DFT results

compound, symmetry, method, local magnetic moment on Co [μB], local magnetic moment on Cl [μB]
TlBiCoCl6, P312, r2SCAN+U+rVV10, 2.69, 0.03